Simulation summary

[DFT-r2SCAN] Ca6HfO8 (Fm-3m): pressure coefficient of the highest-frequency mode = 2.7 cm-1/GPa, Grueneisen coefficient of the highest-lying vibrational mode = 0.48, minimum mode Grüneisen parameter γ_min (ω ≥ 50 cm-1) = 0.48, K_0 = 109 GPa
[r2SCAN+rVV10] BaPdTe (P63/mmc): energy spacing of the two uppermost valence bands = 0.00 eV
[harmonic phonons in HSE06 (as a correction to r2SCAN's)] Li7NbO6 (P1), element: Li: lowest HSE06 optical phonon frequency at Γ (negative if imaginary) = 161 cm-1, highest Γ-point phonon frequency without LO-TO splitting (HSE06) = 753 cm-1, minimum phonon frequency over cell-doubling q-points from HSE06 (negative values denote imaginary frequencies) = 70 cm-1, HSE06 most negative phonon frequency (0 if no imaginary modes) = 0 cm-1, upper limit of the phonon spectrum calculated with HSE06 = 819 cm-1, first moment of the normalized HSE06 phonon DOS = 413 cm-1
[r2SCAN+rVV10] RbCe2CuS4 (Cmcm): conduction-band effective mass = 0.96 m0
[DFT-r2SCAN] Y2CoOs3Si4 (P-4m2), neutral Y monovacancy (V_Y), Y-rich chemical potentials: defect formation energy = 5.13 eV
[r2SCAN with the gap of HSE06, with independent particles] AgCuZnSiTe4 (I-4): maximum principal index of refraction at λ = 1550 nm = 3.18
[DFT-HSE06] La3ZnGaSe7 (P63): calculated E_g (direct) = 2.72 eV, calculated band gap including spin-orbit coupling = 2.34 eV, calculated lowest direct energy gap with spin–orbit effects = 2.57 eV
[DFT-r2SCAN] Ba2CuF6 (Cmce), at 300 K: median free path ℓ of the phonons that carry heat = 2.7 nm, κ-weighted median phonon speed = 1.8 km/s, thermal-conductivity-weighted median phonon lifetime = 1.6 ps
[r2SCAN+rVV10] CsInCl4 (I41/a): E_hull = 64 meV per atom, cohesive energy (E_coh) = 3.22 eV per atom, ρ_calc = 3.12 g/cc
[r2SCAN+rVV10] BaAl2Te4 (P4/nbm): pressure derivative of the band gap = -75.2 meV/GPa, calculated V(dE_g/dV) = 1.94 eV, calculated direct band gap deformation potential ∂E_g,dir/∂ln V = 1.94 eV, hydrostatic bulk modulus = 25.8 GPa
[DFT-r2SCAN] Au2In3 (P-3m1), (01-11) facet: specific surface energy = 0.53 J m-2
[DFT-r2SCAN] Ce2PtIn8 (P4/mmm): DOS(E_F) (with SOC) = 0.46 per eV per atom
[r2SCAN shifted to the HSE06 gap with spin–orbit coupling] Ra2AtBrF2 (P4mm): absorption threshold for vertical transitions at α = 1 μm⁻¹ = 4.10 eV, calculated optical absorption onset relative to E_g = 0.15 eV, absorption threshold for vertical transitions at α = 10 μm⁻¹ = 5.09 eV, optical absorption coefficient for vertical transitions at a wavelength of 589 nm = 0.00 per μm, theoretical maximum power conversion efficiency of a 0.5 μm thick solar cell from direct absorption = 0.0 %
[DFT-r2SCAN] Mg8Al (I4/mmm) (remark: metallic, and in good metals electrons carry most of the heat): bulk modulus divided by modulus of rigidity = 1.69, speed of longitudinal sound waves = 6.38 km/s, transverse wave speed c_T = 3.67 km/s, average speed of sound = 4.07 km/s, T_D = 434 K, minimum lattice thermal conductivity κ_min = 0.98 W/m-K
[r2SCAN with HSE06 band edges] Sr2Bi2O7 (Imma), Cl incorporated on the O sublattice (Cl_O), 8h site at (0, 0.09, 0.27) (remark: further charges may be stable): charge-state transition level (0/1+) under the CBM = 0.01 eV
[r2SCAN with HSE06 band edges] Cu6SnWSe8 (F-43m), Se vacancy, site 16e at 0.38 0.38 0.38, in the growth that favours it most (remark: further charges may be stable): ΔE_f(q = 0) with the Fermi energy at the VBM = 1.32 eV